First-principles data

Q: What does r²SCAN give for the O 1s core level of SrV3O7 (#62) (reference: IrO2, in space group 136)?
A: The initial-state term of the binding energy shift ΔEB is -1.01 eV.

Q: What does r²SCAN give for RaHfTeO6 (#163)?
A: The volume is 16.7 Å³ per atom.